First-principles data

When Li2AlBS4 [I-4] is calculated with MACE-MPA-0+D3(BJ) (machine-learned potential), the lowest ω_opt(Γ) (< 0 if imaginary) is 129.1 cm^-1.
We ran r²SCAN+rVV10 on Ti3STe5 [P3m1] and found that its lowest ω_opt(Γ) (< 0 if imaginary) is 20.69 cm^-1.
When Ta_Na in NaTa3O8 [Ibam] is calculated with r²SCAN with HSE06 band edges (remark: further charges may be stable), the photoluminescence linewidth at 300 K for recombination of a valence-band hole with the defect in charge state +3 is 0.67 eV.
We ran r2SCAN on Sr2Pd3GaSn4 [P-4m2] and found that its V_zz at the Sr nucleus is 2.61 ×10²¹ V/m², its η of the EFG at Sr is 0.69, its magnitude of the Sr quadrupole coupling constant is 19.3 MHz, its highest Sr NQR frequency is 3.08 MHz, its V_zz at the Ga nucleus is -4.50 ×10²¹ V/m² and its η of the EFG at Ga is 0.00.
We ran r²SCAN+rVV10 on the (11-20) surface of Cs4SrBr6 [R-3c] and found that its surface energy is 0.2 J/m^2.
When La2RuSe [P4mm] is calculated with r²SCAN+rVV10, the electronic density of states at the Fermi level N(E_F) is 0.22 per eV per atom.
When Gd2SiAt2 [P-3m1] is calculated with r²SCAN+rVV10, the atomic volume is 35 Å³ per atom.
We ran r2SCAN on Y3InS6 [Cmc21] and found that its conduction-band effective mass is 1.00 mₑ.
We ran PBEsol on NaCrTiS4 [Cm] and found that its magnetization M is 0.4 μ_B/atom.
We ran r2SCAN on Zr4ZnGaN2 [P-6m2] and found that its average partial charge on zirconium by Bader partitioning is 1.56 e, its average partial charge on zinc by Bader partitioning is -1.15 e, its average partial charge on gallium by Bader partitioning is -1.13 e and its average partial charge on nitrogen by Bader partitioning is -1.97 e.
We ran HSE06 on K2GeSe4 [P21/c] and found that its computed smallest direct band-gap energy E_g,dir is 2.79 eV and its computed E_g^SOC is 2.70 eV.
When tetragonal SrHfO3 is calculated with r2SCAN, the directionally averaged high-frequency permittivity is 4.08.